Simulation summary

With mBJ, we obtain for BGaP₂ [P4̄m2] a reciprocal of the direction-averaged inverse hole effective mass of 0.306 m_e.

With DFT (LDA), we obtain for Na₆SiWO₈ [P2] (+1% isotropic strain within the (100) plane) (remark: doubtful) a reciprocal of the direction-averaged inverse hole effective mass of 2.789 m_e.

In the lab, TlCl (Pm-3m) shows a hole mass of 0.58 m_e (CsCl structure, along parallel, polaron mass, X point). With DFT (LDA), we obtain for thallium chloride (TlCl) [Pm3̄m] a reciprocal of the direction-averaged inverse hole effective mass of 0.289 m_e.

With DFT-PBEsol, we obtain for AuScSi [F4̄3m] a reciprocal of the direction-averaged inverse hole effective mass of 0.358 m_e, an isotropic shear modulus μ (Hill approximation) of 50.10 GPa, a modulus of elasticity (Hill average) of 131.8 GPa, a c11 of 164.8 GPa and a c12 of 95.37 GPa.

Calculations on AlScN₂ [P4/mmm] (uniaxial strain ε = +2.4% along [110]) with DFT-PBEsol yield a reciprocal of the direction-averaged inverse hole effective mass of 0.282 m_e, an isotropic shear modulus μ (Hill approximation) of 171.0 GPa, a modulus of elasticity (Hill average) of 405.0 GPa, a total energy per atom referenced to zero strain of 5.759 meV atom⁻¹ and a uniaxial stress (+ tensile, − compressive) of 7.601 GPa.

Calculations on ZnPbS₂ [P4̄m2] with DFT-PBEsol yield a reciprocal of the direction-averaged inverse hole effective mass of 0.559 m_e.

With DFT-PBEsol, we obtain for HfTiZr2O8 [P-42m] (+1.5% uniaxial strain along [001]) (remark: doubtful) a reciprocal of the direction-averaged inverse hole effective mass of 2.513 m_e.

With LAK, we obtain for HgBeS₂ [R3m] a reciprocal of the direction-averaged inverse hole effective mass of 0.460 m_e.

With TASK, we obtain for rock-salt strontium sulfide [Fm3̄m] a reciprocal of the direction-averaged inverse hole effective mass of 0.630 m_e.

With DFT-PBEsol, we obtain for Al₂PSb [P3m1] (at p = 1 GPa) (remark: doubtful: the gap is so narrow that the bands may be inverted) a reciprocal of the direction-averaged inverse hole effective mass of 0.266 m_e.

Calculations on rock-salt cesium hydride with DFT-r2SCAN yield a reciprocal of the direction-averaged inverse hole effective mass of 0.756 m_e.

Calculations on zinc thioaluminate (ZnAl₂S₄) [Fd3̄m] (uniaxial strain ε = +0.8% along [110]) with PBE+rVV10L yield a reciprocal of the direction-averaged inverse hole effective mass of 0.638 m_e.

Calculations on marcasite FeS2 [Pnnm] (at 15 GPa) with DFT (LDA) yield a reciprocal of the direction-averaged inverse hole effective mass of 0.596 m_e.

Calculations on ZrSi₂N₄ [R3m] with GFN1-xTB (tight binding) (remark: doubtful: it relaxed to a cell whose proportions differ from the given one's by over 8%) yield a reciprocal of the direction-averaged inverse hole effective mass of 2.079 m_e.

With SCAN, we obtain for K2Te [Fm-3m] (+2% uniaxial strain along [001]) (remark: doubtful) a reciprocal of the direction-averaged inverse hole effective mass of 5.807 m_e.

Calculations on rutile tin dioxide (+0.75% isotropic strain within the (001) plane) with DFT (LDA) yield a reciprocal of the direction-averaged inverse hole effective mass of 1.462 m_e, a total energy per atom referenced to zero strain of 1.278 meV atom⁻¹ and a mean in-plane stress σ∥ (positive = tensile) of 2.303 GPa.

With r2SCAN+D3(BJ), we obtain for Al₃SbAs₂ [I4̄m2] a reciprocal of the direction-averaged inverse hole effective mass of 0.243 m_e.

Calculations on CuScS₂ [P3m1] (uniaxial strain ε = +1.6% along [0001]) with DFT (LDA) yield a reciprocal of the direction-averaged inverse hole effective mass of 0.373 m_e, a total energy per atom referenced to zero strain of 1.754 meV atom⁻¹ and a uniaxial stress (+ tensile, − compressive) of 2.254 GPa.

With r2SCAN+D3(BJ), we obtain for Zn₂MgS₃ [P3m1] a reciprocal of the direction-averaged inverse hole effective mass of 0.490 m_e.

With PBEsol+SOC, we obtain for cubic lithium sulfide a reciprocal of the direction-averaged inverse hole effective mass of 0.698 m_e.

Experimentally, ZnSe (F-43m) has a hole mass of 0.6 m_e (density-of-states). With DFT (LDA), we obtain for zinc selenide (ZnSe) a reciprocal of the direction-averaged inverse hole effective mass of 0.200 m_e.

With mBJ+SOC, we obtain for Pb₄SSeTe₂ [Pmm2] (+1.6% biaxial strain in (010), no Poisson relaxation) a reciprocal of the direction-averaged inverse hole effective mass of 0.116 m_e.

Calculations on Ga₃Al₂P₅ [R3m] with DFT-PBE yield a reciprocal of the direction-averaged inverse hole effective mass of 0.264 m_e.

With GLLB-SC, we obtain for Al₂GaN₃ [I4̄m2] (remark: doubtful) a reciprocal of the direction-averaged inverse hole effective mass of 0.635 m_e.

With DFT-PBE, we obtain for Cs3RbClI3 [R-3m] a reciprocal of the direction-averaged inverse hole effective mass of 0.792 m_e.

Calculations on potassium sulfide (K₂S) [Fm3̄m] with DFT-PBEsol (remark: doubtful) yield a reciprocal of the direction-averaged inverse hole effective mass of 3.017 m_e.

With TASK, we obtain for rock-salt calcium selenide [Fm3̄m] (-3% isotropic strain within the (001) plane) a reciprocal of the direction-averaged inverse hole effective mass of 0.451 m_e.

Experimentally, ZnGeP2 (I-42d) has a hole mass of 0.5 m_e (260 to 430 K, transport). Calculations on chalcopyrite-type zinc germanium phosphide with DFT-PBE yield a reciprocal of the direction-averaged inverse hole effective mass of 0.191 m_e.

With WC, we obtain for GeSi₃ [P3m1] a reciprocal of the direction-averaged inverse hole effective mass of 0.200 m_e.

With GLLB-SC, we obtain for c-boron phosphide (at p = 12 GPa) a reciprocal of the direction-averaged inverse hole effective mass of 0.291 m_e.

With GLLB-SC, we obtain for Ge₂STe [R3m] (+1% biaxial strain in (0001), no Poisson relaxation) (remark: doubtful) a reciprocal of the direction-averaged inverse hole effective mass of 0.172 m_e.

Calculations on HgMg₂SSe₂ [I4̄m2] with DFT-r2SCAN yield a reciprocal of the direction-averaged inverse hole effective mass of 0.439 m_e.